Computed values

Ir4MgZnTi2 [I4/mmm] | DFT (PBEsol) | unit cell volume (16 atoms) 226.4 Å³ | volume per atom 14.15 Å³
Zr$_{36}$Cd$_{18}$N$_{19}$ [P3m1] | DFT (PBEsol) | unit cell volume (73 atoms) 1234 Å³